r²SCAN gives orthorhombic Sr5Ag2Ga2 in Cmce, No. 64 a resistivity times mean free path along worst axis of 45.2 ×10⁻¹⁶ Ω m².
r²SCAN predicts that WC-type NbN (strained +3% in shear between [11-20] and [1-100]) has a mean distance to the nearest neighbour of 2.217 Å, a shortest distance from N to its first shell of neighbours of 2.217 Å and a longest distance from N to its first shell of neighbours of 2.244 Å.
r2SCAN+rVV10 predicts that monoclinic Fr5O6At in C2/m, No. 12 has a formation energy of -1.21 eV per atom.
r²SCAN gives Y2NbRh3 in R-3m a states at the Fermi level per eV per atom of its element (Y 4d) of 0.38, a states at the Fermi level per eV per atom of its element (Nb 4d) of 0.80 and a states at the Fermi level per eV per atom of its element (Rh 4d) of 0.28.
PET-OMat-S (machine-learned potential) gives trigonal GaAl3N2Sb2 in P3m1, No. 156 a lowest optical phonon at the zone centre (negative if imaginary) of -34.43 cm⁻¹.
r2SCAN+rVV10 gives K4HBrCl2 in P2/m a distance to the next valence band of 1.89 eV.
r²SCAN gives monoclinic ordered Zr0.5Ti0.5O2 in P2/c, No. 13 a volume of 12.9 Å³ per atom.
r²SCAN predicts that Ta2PtSn3 in Pmma (remark: the magnetic order is undecided) has a net magnetic moment of 0.02 μB per atom.
r²SCAN gives tetragonal V5GeB2 in I4/mcm, No. 140 (remark: metallic, and in good metals electrons carry most of the heat) a bulk over shear modulus of 1.33, a longitudinal sound speed of 8.48 km/s, a transverse sound speed of 5.20 km/s, a mean sound speed of 5.74 km/s, a Debye temperature of 761 K and a minimum lattice thermal conductivity of 2.1 W/(m K).
r²SCAN gives orthorhombic MgGa3Al2 in Cmmm, No. 65 a wavelength (dip in reflectance) of 740 nm and a reflectance (dip in reflectance) of 82 %.
r²SCAN predicts that tetragonal Y2Co3ZnGe4 in P-4m2, No. 115 has an electrons per atom (filled shells, Y 4d) of 2.2, a band centre from the Fermi level (filled shells, Y 4d) of -2.80 eV, an electrons per atom (filled shells, Co 3d) of 8.0, a band centre from the Fermi level (filled shells, Co 3d) of -1.73 eV, an electrons per atom (filled shells, Zn 3d) of 9.9 and a band centre from the Fermi level (filled shells, Zn 3d) of -7.79 eV.
r2SCAN+rVV10 gives cubic MgPdTe in F-43m, No. 216 a formation energy of -0.73 eV per atom.
r²SCAN predicts that tetragonal CuSnSeF in P4/nmm, No. 129 has an energy above hull of 111 meV/atom, a cohesive energy of 3.62 eV/atom, a density of 6.58 g/cm³ and a formation energy with spin-orbit coupling of -0.973 eV/atom.
r²SCAN predicts that tetragonal ZnGaAlSe4 in I-4, No. 82 (calculated at 300 K) has a frequency below which heat is carried in 100 nm grains (50%) of 54 cm-1 and a frequency below which heat is carried in 100 nm grains (90%) of 103 cm-1.
r2SCAN+rVV10 gives rhombohedral K3MgIn3Br8 in R-3m, No. 166 a nearest neighbours (Mg–Br) of 2.72 Å, a nearest neighbours (K–Br) of 3.21 Å and a nearest neighbours (In–Br) of 3.27 Å.
HSE06 predicts that Na5HF4 in C2/m (+1% biaxial strain in the (010) plane, other dimensions held) has a mean distance to the nearest neighbour of 2.334 Å, a shortest distance from Na to its first shell of neighbours of 2.325 Å and a longest distance from Na to its first shell of neighbours of 2.375 Å.
r2SCAN+rVV10 predicts that K2GeBr4 in Fdd2 has a mean electron effective mass of 1.80 electron masses.
r2SCANh predicts that triclinic C6H11NO2 in P-1, No. 2 (under uniaxial strain of +1% in the [010] direction) (remark: doubtful: a label or description may not fit the structure that was computed) has a calculated band gap of 6.25 eV.
r²SCAN predicts that Fe3Co4Ga in Im-3m has a net magnetic moment of 1.86 μB per atom.
r²SCAN gives cubic TmN in Fm-3m, No. 225 an electrons per atom (filled shells, Tm 5d) of 1.4, a band centre from the valence band top (filled shells, Tm 5d) of -2.23 eV, an electrons per atom (filled shells, N 2p) of 4.2 and a band centre from the valence band top (filled shells, N 2p) of -2.01 eV.
HSE06 gives C12H16Cl2CuN4O4 in P21/c a sizes of the largest moments within atomic spheres (Cu) of 0.76 μB.
r²SCAN predicts that tetragonal V2Ir3Mg in P4/mmm, No. 123 has a density of 13.74 g/cm³, a mean distance to the nearest neighbour of 2.611 Å, a lattice constant a of 2.838 Å, a lattice constant c of 10.55 Å and a mean distance from the Mg site to its 12 nearest neighbours of 2.798 Å.
r2SCAN with HSE06 band edges predicts that an As_P center in monoclinic SrP2 in P21/c, No. 14 (4e site at (0.43, 0.6, 0.28), most favorable growth conditions for the defect) has a formation energy with Fermi level at valence band top (charge 0) of 0.13 eV.
r²SCAN gives hexagonal HfMnC in P-62m, No. 189 ((0001) in-plane biaxial strain of -2.4%) a calculated band gap of 0.00 eV.